First-principles data

1. Cs₂AgTaS₄ (Fddd), at T = 300 K: r²SCAN+rVV10 force from third-order IFCs as % of that from second-order IFCs at classical thermal displacements 20, percent 4-phonon contribution to τ⁻¹ of heat-carrying phonons 25, percent of lattice heat conduction due to interband phonon tunneling 23